formula & symmetry & functional & net spin magnetization [T] & measured \\
\hline
monoclinic Co$_{3}$Ni$_{7}$ & C2/m & r2SCAN + spin-orbit coupling & 1.18 & - \\
monoclinic NaCrSi$_{2}$O$_{6}$ & C2/c & r2SCAN + spin-orbit coupling & 0.33 & - \\
cubic Zr$_{2}$Co$_{6}$C & Fm$\bar{3}$m & r2SCAN + spin-orbit coupling & 0.22 & - \\
tetragonal Mn$_{2}$FeRh$_{3}$ & P4/mmm & r2SCAN + spin-orbit coupling & 1.87 & - \\
Mn4SnTe8 & R-3m & r2SCAN + spin-orbit coupling & 0.43 & - \\
Ti2FeNi & P4/mmm & r2SCAN + spin-orbit coupling & 0.07 & - \\
CrMnRhSi & F-43m & r2SCAN + spin-orbit coupling & 0.46 & - \\
cubic Fe$_{2}$RuGa & F$\bar{4}$3m & r2SCAN + spin-orbit coupling & 1.37 & - \\
Th2Ni7 & R-3m & r2SCAN + spin-orbit coupling & 0.07 & - \\
orthorhombic YFe$_{6}$Co$_{6}$ & Immm & r2SCAN + spin-orbit coupling & 1.87 & - \\
Ag2MnGaS4 & I-4 & r2SCAN + spin-orbit coupling & 0.27 & - \\
Ti5Mn4Ru & P4/mmm & r2SCAN + spin-orbit coupling & 0.29 & - \\
orthorhombic Fe$_{4}$Ni$_{5}$Zn & Pmmm & r2SCAN + spin-orbit coupling & 1.49 & - \\
orthorhombic Sc$_{2}$TaCo$_{3}$ & Cmmm & r2SCAN + spin-orbit coupling & 0.27 & - \\
tetragonal Mn$_{2}$Pt$_{9}$As & P4/mmm & r2SCAN + spin-orbit coupling & 0.64 & - \\
tetragonal VMnNi$_{14}$ & P4/mmm & r2SCAN + spin-orbit coupling & 0.73 & - \\
tetragonal Co$_{14}$Al & P4$_{2}$/mnm & r2SCAN + spin-orbit coupling & 1.76 & - \\
Fe2Co3Ir2 & C2/m & r2SCAN + spin-orbit coupling & 1.63 & - \\
CrCoAs & P-62m & r2SCAN + spin-orbit coupling & 1.25 & - \\
Co2Ir & Cmcm & r2SCAN + spin-orbit coupling & 1.45 & - \\
rhombohedral Hf$_{3}$VTe$_{8}$ & R$\bar{3}$m & r2SCAN + spin-orbit coupling & 0.05 & - \\
tetragonal Ca$_{2}$CoNi$_{3}$As$_{4}$ & P$\bar{4}$m2 & r2SCAN + spin-orbit coupling & 0.13 & - \\
tetragonal V$_{3}$MoRu$_{2}$ & P4/mmm & r2SCAN + spin-orbit coupling & 0.10 & - \\
orthorhombic Cr$_{3}$CAs & Cmcm & r2SCAN + spin-orbit coupling & 0.55 & - \\
trigonal Ti$_{2}$Co$_{4}$Al$_{3}$ & P$\bar{3}$m1 & r2SCAN + spin-orbit coupling & 0.41 & - \\
orthorhombic VNiPt$_{4}$ & Cmmm & r2SCAN + spin-orbit coupling & 0.14 & - \\
orthorhombic MnRu$_{3}$Ga$_{2}$ & Cmmm & r2SCAN + spin-orbit coupling & 0.36 & - \\
Mn2Co4GaSi & R-3m & r2SCAN + spin-orbit coupling & 1.20 & - \\
tetragonal Zr$_{2}$MnRh & P4/mmm & r2SCAN + spin-orbit coupling & 0.33 & - \\
tetragonal LaCo$_{2}$P$_{2}$ & P4/nmm & r2SCAN + spin-orbit coupling & 0.14 & LaCo2P2 (I4/mmm): saturation moment per atom 0.16 μB \\
tetragonal Sc$_{2}$TaMn$_{5}$B$_{2}$ & P4/mbm & r2SCAN + spin-orbit coupling & 0.86 & - \\
tetragonal Ni$_{9}$Ga$_{2}$Sn & P4/mmm & r2SCAN + spin-orbit coupling & 0.18 & - \\